We ran a learned potential, harmonic, at constant volume, on a structure that the potential relaxed and DFT didn't on K2Ni3Te4 (Fmmm) and found that its harmonic heat capacity at 298 K by a learned potential is 215.1 J/(mol K).
We ran PET-MAD, harmonic, at constant volume, on a structure that the potential relaxed and DFT didn't on ThBiPo (P4/nmm) and found that its harmonic heat capacity at 298 K by a learned potential is 73.8 J/(mol K).
We ran a learned potential, harmonic, at constant volume, on a structure that the potential relaxed and DFT didn't on ZrSnTe (P4/nmm) (element: Te) and found that its harmonic heat capacity at 298 K by a learned potential is 71.7 J/(mol K).
We ran a learned potential, harmonic, at constant volume, on a structure that the potential relaxed and DFT didn't on IrSbS (Pmn2_1, #31) (element: Sb) and found that its harmonic heat capacity at 298 K by a learned potential is 67.5 J/(mol K).